| crystal | symmetry | system | functional | remark | result |
|---|---|---|---|---|---|
| brannerite-type CdV2O6 | C2/m | V on Cd's site | HSE | - | (+2/+3) defect level above the top of the valence band 1.53 eV; (+2/+3) defect level below the bottom of the conduction band 2.15 eV; (+1/+2) defect level above the top of the valence band 1.67 eV; (+1/+2) defect level below the bottom of the conduction band 2.01 eV; (0/+1) defect level above the top of the valence band 2.99 eV; donor ionization energy (0/+1) 0.70 eV |
| C12H10N2O | Pc | - | r2SCAN+rVV10 | - | H–N nearest-neighbor distance 1.02 Å; C–H nearest-neighbor distance 1.08 Å; C–O nearest-neighbor distance 1.23 Å; C–N nearest-neighbor distance 1.33 Å |
| (ClO2)Sc4Ge4OF27 | P1 | - | r2SCAN+rVV10 | - | calculated density 3.17 g cm⁻³; ΔE vs. competing phases 117 meV/atom; cohesive energy (E_coh) 4.70 eV per atom |
| FeIr | Cm | - | r²SCAN | - | second-order elastic constant C44 112 GPa; second-order elastic constant C55 119 GPa; second-order elastic constant C66 89.5 GPa; second-order elastic constant C15 -26.7 GPa; second-order elastic constant C25 32.4 GPa; second-order elastic constant C35 17.0 GPa |
| MnFeIr₂ | I-4m2 | - | HSE | - | net spin moment 1.69 μB/atom |
| CaBi₂Se₄ | Cmcm | - | r2SCAN+rVV10 | - | Vzz at the Ca nucleus 2.58 ×10²¹ V/m²; Ca quadrupolar asymmetry parameter ηQ 0.47; modulus of the calcium nuclear quadrupole coupling e²Qq/h 2.54 MHz; highest pure quadrupole resonance frequency of calcium 0.532 MHz; Vzz at the Bi nucleus -10.3 ×10²¹ V/m²; Bi quadrupolar asymmetry parameter ηQ 0.24 |
| Na₂CuScF₇ | Pnma | - | r²SCAN | - | average phonon frequency of the Na atoms 183 cm-1; average phonon frequency of the Cu atoms 221 cm-1; average phonon frequency of the Sc atoms 298 cm-1; average phonon frequency of the F atoms 278 cm-1 |
| Sn4SeBr6 | Cm | - | r2SCAN+rVV10 | - | formation enthalpy -0.73 eV per atom |
| CeH₂CP₂O₆ | C2/m | - | r2SCAN+U | - | electron–LO-phonon coupling constant αe 19.0; average longitudinal optical (LO) phonon energy 57 meV |
| CsNbBr₃Cl₃ | R3m | - | HSE | - | theoretical minimum direct energy gap 2.52 eV; theoretical fundamental gap including spin–orbit effects 2.44 eV |
| NZP-type SrZr₄(PO₄)₆ | - | point defect Li(Sr) | DD-RSH-CAM | further charges may be stable | acceptor ionization energy (-1/0) 2.31 eV; (-1/0) defect level below the bottom of the conduction band 6.73 eV |
| NiPtAu₂Ag₄ | Pm | 1:1 superlattice | PBEsol+DMFT | - | highest long-lived on-site d-electron moment in the paramagnetic (PM) phase 0.617 Bohr magnetons; maximum short-time (τ = 0) d-shell moment 1.040 Bohr magnetons |
| BaSr2V2O8 | R-3m | (10-11) surface, ending in half a plane of Ba over Sr | r²SCAN | - | energy of filled surface states above the top of the valence band 0.26 eV; scalar surface stress ½ Tr f (positive if tensile) 0.4 N/m |
| MgV₂O₂(PO₄)₂ | P1 | - | r2SCAN+U | - | electron band mass 5.40 m0 |
| Hf₃Ti₂Se₁₀ | - | point defect Ta(Hf) (site 2 of 2) in a sheet, sublattice concentration 1/6 | HSE | - | theoretical largest eigenvalue gap in the neighborhood of the Fermi level 0.480 eV; theoretical E_LUMO − E_HOMO 0.000 eV |
| TlTaF₆ | R-3m | - | MGGAC | - | theoretical band-gap energy 5.56 eV |